Simulation summary

We ran r2SCAN on tetragonal intermetallic ScTiRh$_{2}$ in No. 123 and found that its N(E$_{F}$) is 0.69 per eV per atom.
When Sr2Ca4Sb3F2 in I4/mmm is calculated with r2SCAN+rVV10, the N(E$_{F}$) is 0.45 per eV per atom.
When Sr4CaAg2 in P21/m is calculated with r2SCAN, the N(E$_{F}$) is 0.86 per eV per atom.
We ran r2SCAN on cubic intermetallic HfCo$_{4}$Sn in No. 216 and found that its N(E$_{F}$) is 1.05 per eV per atom.
We ran r2SCAN on monoclinic yttrium silver nitride (Y$_{6}$Ag$_{2}$N) in No. 14 and found that its N(E$_{F}$) is 0.70 per eV per atom.
When YScFe4 in F-43m is calculated with r2SCAN, the N(E$_{F}$) is 1.05 per eV per atom.
We ran r2SCAN on tetragonal CuGeOPa in No. 129 and found that its N(E$_{F}$) is 0.22 per eV per atom.
When hexagonal intermetallic TbCuPb in No. 186 is calculated with r2SCAN, the N(E$_{F}$) is 0.12 per eV per atom.
We ran r2SCAN on monoclinic intermetallic ScCuZn$_{3}$ in No. 11 and found that its N(E$_{F}$) is 0.38 per eV per atom.
We ran r2SCAN on ScGaAl in P-6m2 and found that its N(E$_{F}$) is 0.38 per eV per atom.
We ran r2SCAN on monoclinic lanthanum gold silicide (LaAu$_{3}$Si$_{2}$) in No. 12 and found that its N(E$_{F}$) is 0.32 per eV per atom.
When tetragonal intermetallic LaAg$_{2}$GaAl in No. 129 is calculated with r2SCAN, the N(E$_{F}$) is 0.59 per eV per atom.
When tetragonal SSb$_{2}$Sc$_{2}$Sr$_{2}$ in No. 139 is calculated with r2SCAN+rVV10, the N(E$_{F}$) is 0.72 per eV per atom.
We ran r2SCAN on ZrPd6Pt in P4/mmm and found that its N(E$_{F}$) is 0.79 per eV per atom.
When EuMn4Al8 in I4/mmm is calculated with r2SCAN, the N(E$_{F}$) is 0.50 per eV per atom.
When tetragonal GeHLaMg in No. 129 is calculated with r2SCAN, the N(E$_{F}$) is 0.028 per eV per atom.
We ran r2SCAN on orthorhombic strontium iron boride (SrFe$_{2}$B$_{6}$) in No. 71 and found that its N(E$_{F}$) is 0.22 per eV per atom.
When cubic titanium silicide (Ti$_{3}$Si) in No. 221 is calculated with r2SCAN, the N(E$_{F}$) is 0.84 per eV per atom.
When triclinic intermetallic Mg$_{4}$In$_{3}$Bi$_{2}$ in No. 2 is calculated with r2SCAN+rVV10, the N(E$_{F}$) is 0.39 per eV per atom.
When monoclinic intermetallic Ni$_{2}$Pd$_{2}$Pt$_{5}$ in No. 12 is calculated with r2SCAN, the N(E$_{F}$) is 0.89 per eV per atom.
We ran r2SCAN on orthorhombic intermetallic MgCu$_{6}$Zn$_{5}$ in No. 65 and found that its N(E$_{F}$) is 0.23 per eV per atom.
When monoclinic indium tin antimonide (In$_{2}$SnSb$_{3}$) in No. 9 is calculated with r2SCAN+rVV10, the N(E$_{F}$) is 0.33 per eV per atom.
When hexagonal lanthanum iron silicide (LaFe$_{6}$Si$_{6}$) in No. 191 is calculated with r2SCAN, the N(E$_{F}$) is 0.36 per eV per atom.
We ran r2SCAN on orthorhombic intermetallic NpGa$_{4}$ in No. 74 and found that its N(E$_{F}$) is 0.28 per eV per atom.
We ran r2SCAN on tetragonal intermetallic CrCuGa$_{2}$ in No. 123 and found that its N(E$_{F}$) is 0.33 per eV per atom.
We ran r2SCAN on monoclinic intermetallic Sr$_{2}$Pd$_{3}$Ga$_{2}$ in No. 12 and found that its N(E$_{F}$) is 0.45 per eV per atom.
We ran r2SCAN on BaCaPdSi3 in Fmmm, No. 69 and found that its N(E$_{F}$) is 0.39 per eV per atom.
When EuCuSb in P63/mmc is calculated with r2SCAN, the N(E$_{F}$) is 0.26 per eV per atom.
We ran r2SCAN on monoclinic intermetallic La$_{2}$Rh$_{2}$Cu in No. 15 and found that its N(E$_{F}$) is 0.59 per eV per atom.
We ran r2SCAN on orthorhombic lanthanum rhodium platinum silicide (La$_{2}$Rh$_{2}$PtSi$_{3}$) in No. 38 and found that its N(E$_{F}$) is 0.42 per eV per atom.
We ran r2SCAN on Zr3AlB4 in Pmmm and found that its N(E$_{F}$) is 0.26 per eV per atom.
When orthorhombic calcium indium bismuth nitride (Ca$_{3}$InBi$_{2}$N) in No. 71 is calculated with r2SCAN+rVV10, the N(E$_{F}$) is 0.096 per eV per atom.